First-principles data

KZnBP2O8 (space group C2/c) by r2SCAN => EFG Vzz (Zn) 2.58 ×10²¹ V/m², electric field gradient asymmetry η at the zinc nucleus 0.45, magnitude of the Zn quadrupole coupling constant 7.61 MHz, highest-frequency Zn NQR line 2.20 MHz, EFG Vzz (B) 0.132 ×10²¹ V/m², electric field gradient asymmetry η at the boron nucleus 0.36
Ti2NbAl3 (space group Cmmm, orthorhombic) by r2SCAN => EFG Vzz (Ti) 2.90 ×10²¹ V/m², electric field gradient asymmetry η at the titanium nucleus 0.03, magnitude of the Ti quadrupole coupling constant 17.3 MHz, highest-frequency Ti NQR line 3.71 MHz, EFG Vzz (Nb) 4.18 ×10²¹ V/m², electric field gradient asymmetry η at the niobium nucleus 0.19
ZrIr6Al5 (space group Cmmm, orthorhombic) by r2SCAN => EFG Vzz (Zr) -0.91 ×10²¹ V/m², electric field gradient asymmetry η at the zirconium nucleus 0.38, magnitude of the Zr quadrupole coupling constant 3.86 MHz, highest-frequency Zr NQR line 1.13 MHz
Zr3AgN (space group Pm-3m, cubic) by r2SCAN => EFG Vzz (Zr) -14.4 ×10²¹ V/m², electric field gradient asymmetry η at the zirconium nucleus 0.00, magnitude of the Zr quadrupole coupling constant 61.4 MHz, highest-frequency Zr NQR line 18.4 MHz, EFG Vzz (Ag) 0.00 ×10²¹ V/m², EFG Vzz (N) 0.00 ×10²¹ V/m²
BaLaAuSe3 (space group P21/m, monoclinic) by r²SCAN+rVV10 => EFG Vzz (Ba) 3.25 ×10²¹ V/m², electric field gradient asymmetry η at the barium nucleus 0.37, magnitude of the Ba quadrupole coupling constant 18.5 MHz, highest-frequency Ba NQR line 9.48 MHz, EFG Vzz (La) 2.77 ×10²¹ V/m², electric field gradient asymmetry η at the lanthanum nucleus 0.88
RbLiZnH4 (space group P21/m) by r2SCAN => EFG Vzz (Rb) 2.37 ×10²¹ V/m², electric field gradient asymmetry η at the rubidium nucleus 0.78, magnitude of the Rb quadrupole coupling constant 7.65 MHz, highest-frequency Rb NQR line 4.19 MHz, EFG Vzz (Li) -0.054 ×10²¹ V/m², electric field gradient asymmetry η at the lithium nucleus 0.95
CaGaF6 (space group Fm-3m, cubic) by r2SCAN => EFG Vzz (Ca) 0.00 ×10²¹ V/m², EFG Vzz (Ga) 0.00 ×10²¹ V/m², EFG Vzz (F) 5.44 ×10²¹ V/m², electric field gradient asymmetry η at the fluorine nucleus 0.00
LiAu2 (space group Cmcm, orthorhombic) by r2SCAN => EFG Vzz (Li) -0.05 ×10²¹ V/m², electric field gradient asymmetry η at the lithium nucleus 0.65, magnitude of the Li quadrupole coupling constant 0.048 MHz, highest-frequency Li NQR line 0.025 MHz
MgAg2Zn3 (space group Fmmm, orthorhombic) by r2SCAN => EFG Vzz (Mg) 0.58 ×10²¹ V/m², electric field gradient asymmetry η at the magnesium nucleus 0.42, magnitude of the Mg quadrupole coupling constant 2.77 MHz, highest-frequency Mg NQR line 0.804 MHz
W2MnFe3 (space group P63/mmc, hexagonal) by r2SCAN => EFG Vzz (Fe) 1.29 ×10²¹ V/m², electric field gradient asymmetry η at the iron nucleus 0.90
HfZr2Pd4P4 (space group Pm, monoclinic) by r2SCAN => EFG Vzz (Hf) 11.6 ×10²¹ V/m², electric field gradient asymmetry η at the hafnium nucleus 0.72, magnitude of the Hf quadrupole coupling constant 948 MHz, highest-frequency Hf NQR line 192 MHz
Ce2Sc2Si2O (space group I4/mmm, tetragonal) by r2SCAN => EFG Vzz (Sc) -2.67 ×10²¹ V/m², electric field gradient asymmetry η at the scandium nucleus 0.15, magnitude of the Sc quadrupole coupling constant 14.2 MHz, highest-frequency Sc NQR line 3.04 MHz, EFG Vzz (Si) -0.21 ×10²¹ V/m², electric field gradient asymmetry η at the silicon nucleus 0.00
Pb5As3O9Cl (space group P63/m, hexagonal) by r2SCAN => EFG Vzz (As) -26.8 ×10²¹ V/m², electric field gradient asymmetry η at the arsenic nucleus 0.36, magnitude of the As quadrupole coupling constant 202 MHz, highest-frequency As NQR line 103 MHz, EFG Vzz (Cl) -0.84 ×10²¹ V/m², electric field gradient asymmetry η at the chlorine nucleus 0.00
ullmannite-type IrSbSe by r2SCAN => EFG Vzz (Sb) 42.4 ×10²¹ V/m², electric field gradient asymmetry η at the antimony nucleus 0.00, magnitude of the Sb quadrupole coupling constant 557 MHz, highest-frequency Sb NQR line 167 MHz, EFG Vzz (Se) 3.78 ×10²¹ V/m², electric field gradient asymmetry η at the selenium nucleus 0.00
Nd3AlC (space group Pm-3m, cubic) by r2SCAN => EFG Vzz (Al) 0.00 ×10²¹ V/m², EFG Vzz (C) 0.00 ×10²¹ V/m²
Pd6Sb2As (space group P-62m) by r2SCAN => EFG Vzz (Sb) 16.3 ×10²¹ V/m², electric field gradient asymmetry η at the antimony nucleus 0.00, magnitude of the Sb quadrupole coupling constant 214 MHz, highest-frequency Sb NQR line 64.3 MHz, EFG Vzz (As) 3.76 ×10²¹ V/m², electric field gradient asymmetry η at the arsenic nucleus 0.00
Sc2NiRhAl4 (space group Amm2, orthorhombic) by r2SCAN => EFG Vzz (Ni) -2.11 ×10²¹ V/m², electric field gradient asymmetry η at the nickel nucleus 0.85, magnitude of the Ni quadrupole coupling constant 8.28 MHz, highest-frequency Ni NQR line 4.62 MHz, EFG Vzz (Rh) -1.43 ×10²¹ V/m², electric field gradient asymmetry η at the rhodium nucleus 0.65
V4Al5 (space group I4/mmm) by r2SCAN => EFG Vzz (V) 1.63 ×10²¹ V/m², electric field gradient asymmetry η at the vanadium nucleus 0.54, magnitude of the V quadrupole coupling constant 2.05 MHz, highest-frequency V NQR line 0.425 MHz
Ag2InTe3 (space group Cc, monoclinic) by r²SCAN+rVV10 => EFG Vzz (In) -3.56 ×10²¹ V/m², electric field gradient asymmetry η at the indium nucleus 0.97, magnitude of the In quadrupole coupling constant 66.5 MHz, highest-frequency In NQR line 10.2 MHz
Sr2Ir3AgGe4 (space group P-4m2, tetragonal) by r2SCAN => EFG Vzz (Sr) 2.46 ×10²¹ V/m², electric field gradient asymmetry η at the strontium nucleus 0.84, magnitude of the Sr quadrupole coupling constant 18.2 MHz, highest-frequency Sr NQR line 2.85 MHz, EFG Vzz (Ag) 9.53 ×10²¹ V/m², electric field gradient asymmetry η at the silver nucleus 0.00
Pt2FeAl (space group P4/mmm) by r2SCAN => EFG Vzz (Fe) 5.55 ×10²¹ V/m², electric field gradient asymmetry η at the iron nucleus 0.00, EFG Vzz (Al) -0.81 ×10²¹ V/m², electric field gradient asymmetry η at the aluminum nucleus 0.00, magnitude of the Al quadrupole coupling constant 2.86 MHz, highest-frequency Al NQR line 0.857 MHz
SrAu3Sc4O12 (space group Im-3, cubic) by r2SCAN => EFG Vzz (Sr) 0.00 ×10²¹ V/m², EFG Vzz (Sc) -0.30 ×10²¹ V/m², electric field gradient asymmetry η at the scandium nucleus 0.00, magnitude of the Sc quadrupole coupling constant 1.58 MHz, highest-frequency Sc NQR line 0.339 MHz, EFG Vzz (O) 11.6 ×10²¹ V/m²
KBN2H6 (space group P21, monoclinic) by r²SCAN+rVV10 => EFG Vzz (K) 1.31 ×10²¹ V/m², electric field gradient asymmetry η at the potassium nucleus 0.92, magnitude of the K quadrupole coupling constant 1.92 MHz, highest-frequency K NQR line 1.08 MHz, EFG Vzz (B) 0.36 ×10²¹ V/m², electric field gradient asymmetry η at the boron nucleus 0.59
Fr2PuO5 (space group P4/mmm, tetragonal) by r²SCAN+U => EFG Vzz (Fr) 25.7 ×10²¹ V/m², electric field gradient asymmetry η at the francium nucleus 0.55